First-principles data

formula & symmetry & functional & unit cell volume (hexagonal axes, 12 atoms) [Å³] \\
\hline
HfNbCN & R3m & PET-OMat-S (machine-learned potential) & 139.9 \\